First-principles data

Sc4Nb4MoC4N5 (P-3m1, No. 164)
functional: GGA-PBEsol
formation energy from the elements: -1.28 eV/atom

Hf2InP (P6_3/mmc, No. 194)
functional: SevenNet-0 (machine-learned potential)
formation energy from the elements: -0.83 eV/atom

Ca4Zn (I4/m, No. 87)
functional: PET-OMAD-S (machine-learned potential)
formation energy from the elements: -0.07 eV/atom

Ce2CuRh5B2 (I4/mmm, No. 139)
functional: r²SCAN
remark: doubtful: it includes the strain energy of another functional's geometry
formation energy from the elements: -0.62 eV/atom

CaPb3Te2Br4 (Pm, No. 6)
functional: r²SCAN
remark: doubtful: it includes the strain energy of another functional's geometry
formation energy from the elements: -1.23 eV/atom

TiMnC (P-62m, No. 189)
functional: r²SCAN
formation energy from the elements: -0.42 eV/atom

Ti2TaIn (P4/mmm)
functional: OFR2
remark: doubtful: it includes the strain energy of another functional's geometry
formation energy from the elements: -0.17 eV/atom

Ti3Pt3Ge2Pb (I-4m2)
functional: PET-OMAD-S (machine-learned potential)
formation energy from the elements: -0.76 eV/atom